First-principles data

Calculations on AgCuMgRh (F-43m, cubic) with DFT (r2SCAN) yield a real relative permittivity (n² − k²) at 633 nm of -7.5 and an Im(ε) at 633 nm of 16.

With DFT (r2SCAN), we obtain for CaInZn (I4/mmm, tetragonal) a calculated electronic band gap of 0.00 eV.

With r2SCAN+rVV10, we obtain for ClI2Rb3 (P-3m1, trigonal) an energy above the ground-state hull of 13 meV/atom, an atomization energy per atom of 3.01 eV per atom, a ρ of 3.46 g/cc and an energy of formation including the spin-orbit interaction of -1.878 eV per atom.

With r2SCAN+rVV10, we obtain for NbO(N2H6)F5·H2O (Pnma, orthorhombic) a formation energy from the elements of -1.62 eV per atom.

Calculations on Al3PtY (Pnma, orthorhombic) with DFT (r2SCAN) yield an Y-site Vzz of 4.50 ×10²¹ V/m² and an EFG asymmetry parameter η at the Y site of 0.56.

Calculations on inverse weberite MnFeF5·2H2O with r2SCAN+U yield a θCW of -365 K. Experimentally, MnFeF5·2H2O (Imma) has a Curie-Weiss temperature of -267 K (powder, magnetic susceptibility).

Calculations on Sb2ZnZr (P4/mmm, tetragonal) with DFT (r2SCAN) yield an Im ε_inter at ħω = 0.5 eV of 48, an Im ε_inter at ħω = 0.75 eV of 44, an Im ε_inter at ħω = 1 eV of 38, an Im ε_inter at ħω = 1.25 eV of 35, an Im ε_inter at ħω = 1.5 eV of 34 and an Im ε_inter at ħω = 2 eV of 28.

With DFT (r2SCAN), we obtain for Co2InSm (Pmma, orthorhombic) an unscreened plasma frequency of 2.45 eV, a root-mean-square Fermi velocity of 2.67 ×10⁵ m/s, a ρλ of 24.0 ×10⁻¹⁶ Ω m², a minimum unscreened plasma frequency of 1.89 eV, a maximum Drude plasma frequency of 2.93 eV and a ρ0λ along the best axis of 18.3 ×10⁻¹⁶ Ω m².

With r2SCAN+rVV10, we obtain for a Pm-3m TmTl(100)/P4/mbm yttrium tetraboride (001) stack a work of separation per unit area of 6.11 J/m^2, a shortest interatomic distance across the interface of 2.54 Å and a work function difference (TmTl minus YB4) of -1.24 eV.

Calculations on AsAuIn2Te2 (I-42m, tetragonal) with DFT (r2SCAN) yield a net magnetic moment μ of 0.00 μ_B/atom.

Calculations on the point defect F_Se in CdSe2Zn (I-42d, tetragonal) with r2SCAN+rVV10 with HSE06 band edges yield an E_ZPL (hole capture, initial charge -1) of 1.35 eV, a dFC (hole capture, initial charge state -1) of 0.50 eV, an average phonon energy ⟨ħω⟩ for hole trapping at a defect of charge -1 of 18 meV, a lower bound on the Huang–Rhys factor S for hole capture in charge state -1 of 28.2, a classical barrier height Eb for nonradiative h⁺ capture at q = -1 of 0.36 eV and an Eem (radiative h⁺ capture, initial charge -1) of 0.85 eV.

With DFT (r2SCAN), we obtain for GdO8Se2V (P21/m, monoclinic) a θCW of 0.57 K.

With DFT (r2SCAN), we obtain for O6SbScSr2 (I4/m, tetragonal) (-0.8% (110) biaxial strain) a static dielectric constant of 19.4. In experiments on unstrained O6SbScSr2 (tetragonal), the static permittivity is 12.5 (at 1 MHz).

Calculations on TaS2 (R-3m) (+4.5% shear strain between [11-20] and [1-100]) with rev-vdW-DF2 yield a frequency of the lowest Γ-point optical mode (negative values denote imaginary frequencies) of 217.7 cm-1.

Calculations on a (112) slab of BiCaIn2 (P4/mmm, tetragonal) with r2SCAN+rVV10 yield a work function Φ of 3.69 eV.

Calculations on BeLiP (P4/nmm, tetragonal) (at T = 300 K) with DFT (r2SCAN) yield a lattice thermal conductivity κL in the a direction of 11 W/(m K), a κL along b of 11 W/(m K) and a lattice thermal conductivity along the c axis of 5.0 W/(m K).

Calculations on SrMnRuGe2 (I-4m2) with DFT (r2SCAN) yield a logarithmic volume derivative of the magnetic moment of 0.56 and a bulk modulus of 74.5 GPa.

With DFT (r2SCAN), we obtain for CdMgS2 (R-3m, rhombohedral) a cv at 298 K of 0.462 kJ/(kg K).

Calculations on BiS3ScSe2Sn2 (Cm, monoclinic) with DFT (PBEsol) yield a formation energy from the elements of -0.78 eV per atom.

With DFT (r2SCAN), we obtain for Ni2PdRu (P4/mmm, tetragonal) a spectral width of the indefinite-permittivity range of 0.00 eV and an absorptive part ε2 of the interband dielectric function averaged from 800 to 2500 nm of 96.

Calculations on Cu2SeSiTe2 (Cmc21, orthorhombic) with hybrid DFT (HSE06) yield a calculated electronic band gap of 1.01 eV.

Calculations on Ag2Ca2In (C2/c, monoclinic) with DFT (r2SCAN) yield an unscreened plasma frequency of 3.73 eV, a root-mean-square Fermi velocity of 5.12 ×10⁵ m/s, a ρλ of 20.0 ×10⁻¹⁶ Ω m², a minimum unscreened plasma frequency of 3.04 eV, a maximum Drude plasma frequency of 4.42 eV and a ρ0λ along the best axis of 15.5 ×10⁻¹⁶ Ω m².

With r2SCAN+rVV10, we obtain for a-Si0.56Ge0.23Na0.21O1.685 (remark: a learned potential made the glass) a harmonic specific heat at 100 K of 0.278 kJ/(kg K), a harmonic specific heat at 150 K of 0.412 kJ/(kg K), a harmonic specific heat at 200 K of 0.520 kJ/(kg K), a harmonic specific heat at 250 K of 0.607 kJ/(kg K), a harmonic specific heat at 300 K of 0.678 kJ/(kg K) and a harmonic specific heat at 400 K of 0.784 kJ/(kg K).

Calculations on IrNb2Ru5 (Pbam, orthorhombic) with DFT (r2SCAN) yield an Im ε_inter at ħω = 3 eV of 28 and an Im ε_inter at ħω = 5 eV of 12.

With r2SCAN+rVV10 with HSE06 band edges, we obtain for Ag(111) on ZnTiO3(0001) (ilmenite structure) an n-type SBH of 2.33 eV.

With r2SCAN+rVV10, we obtain for a vanadium(110)/magnesium oxide (110) stack (remark: this method failed a lab check: a work of adhesion's change between two substrates) an interface separation energy of 3.02 J/m^2, an adhesion work (no more than twice the surface energy of the metal) of 3.02 J/m^2 and a contact angle of 88 °.

With DFT (r2SCAN), we obtain for a (100) slab of GaPtSc (Pnma, orthorhombic) (outermost layer Sc, subsurface Ga) an average surface stress (fxx + fyy)/2 (positive in tension) of 0.7 N/m.

Calculations on AsBa6BiSb2 (P21/c, monoclinic) with r2SCAN+rVV10 yield a C11 of 37.4 GPa, a C12 of 23.0 GPa, a C13 of 16.4 GPa, a C22 of 55.1 GPa, a C23 of 17.4 GPa and a C33 of 26.8 GPa.

Calculations on a (110) slab of strontium magnesium fluoride (Cmc21, orthorhombic) (outermost layer F, subsurface Sr, from the bulk band edges) with hybrid DFT (HSE06) yield a CBM depth below vacuum of -0.19 eV.

With DFT (PBEsol), we obtain for aluminum diboride (P6/mmm, hexagonal) (+2.4% uniaxial deformation along [11-20], cell otherwise fixed) a frequency of the lowest Γ-point optical mode (negative values denote imaginary frequencies) of 270.6 cm-1.

Calculations on HfO2 (P42/nmc) (at 300 K) with DFT (r2SCAN) yield a lattice thermal conductivity κL in the a direction of 4.1 W/(m K), a κL along b of 4.1 W/(m K) and a lattice thermal conductivity along the c axis of 3.4 W/(m K). In experiments on HfO2 (monoclinic, P21/c), the thermal conductivity is 1.14 W/(m K). In experiments on HfO2 (phase not stated), the thermal conductivity is 1.73 W/(m K) (ceramic, density 9.0 g/cm3).

Calculations on strontium zinc oxysulfide (Cmc21, orthorhombic) with DFT (r2SCAN) yield a Sr-site Vzz of 7.16 ×10²¹ V/m², an EFG asymmetry parameter η at the Sr site of 0.60, a Sr NQCC (absolute value) of 52.8 MHz, a Sr NQR frequency ν_NQR (highest line) of 8.54 MHz, a Zn-site Vzz of -5.92 ×10²¹ V/m² and an EFG asymmetry parameter η at the Zn site of 0.37.